| formula | space group | theory | remark | result |
|---|---|---|---|---|
| VOF | Pnma | DFT-LDA | doubtful: it includes the strain energy of another functional's geometry | formation enthalpy -2.8 eV/atom |
| TiReSi | P-62m | r2SCAN meta-GGA | - | energy width of the hyperbolic regime 0.00 eV; C*_ab 3; CIE 1976 lightness (L*) 80.8; colour coordinate a* -1; b* value 3; minimum plasma energy over polarizations 1.70 eV |
| cubic perovskite SrSiO3 | - | GW (G0W0 from r2SCAN) | - | theoretical min. direct gap 6.62 eV; quasiparticle residue at the top of the valence band 0.81; Z(CBM) 0.85; theoretical band gap with SOC 5.87 eV; theoretical minimum direct band gap with spin-orbit coupling 6.59 eV |
| SrAg2GaSn | Imm2 | r2SCAN meta-GGA | - | partial DOS of Sr 4d states at E_F per eV and Sr atom 0.70; partial DOS of Ag 4d states at E_F per eV and Ag atom 0.053; partial DOS of Ga 4s states at E_F per eV and Ga atom 0.051; partial DOS of Ga 4p states at E_F per eV and Ga atom 0.60; partial DOS of Sn 5s states at E_F per eV and Sn atom 0.043; partial DOS of Sn 5p states at E_F per eV and Sn atom 0.40 |
| I-42d ZnGeAs2(110) on P-4m2 AlInP2(112) [zincblende (110)], fit 2 | - | r2SCAN+rVV10 | not checked against measurements | valence-band offset (ZnGeAs2 minus AlInP2) 0.72 eV; conduction-band offset (ZnGeAs2 minus AlInP2) -0.48 eV |
| BiGa2AlSe6 | C2/c | r2SCAN+rVV10 | - | stiffness matrix element C46 -1.0 GPa |
| CrNi6Bi | P4/mmm | r2SCAN meta-GGA | doubtful | net magnetization 0.6 μ_B/atom |
| PuIr2Si2 | P4/nmm | r2SCAN meta-GGA | - | stiffness matrix element C11 280 GPa; stiffness matrix element C12 140 GPa; stiffness matrix element C13 140 GPa; stiffness matrix element C33 291 GPa; stiffness matrix element C44 70.4 GPa; stiffness matrix element C66 69.3 GPa |